r²SCAN gives Rh₄As₃Se₅ [R3] a volume of the unit cell (hexagonal axes, Z = 3) of 645.5 Å³. r²SCAN predicts that Ca₆As₃O₂ [I4/mmm] has a volume of the unit cell (Z = 2) of 492.6 Å³. r2SCAN0 predicts that NbRh₃ [Pm3̄m] has a volume of the unit cell (Z = 1) of 56.36 Å³. HSE gives La₂MnZnN [P4/mmm] a volume of the unit cell of 108.5 Å³, a number of formula units Z of 1 and a volume per atom of 21.69 Å³.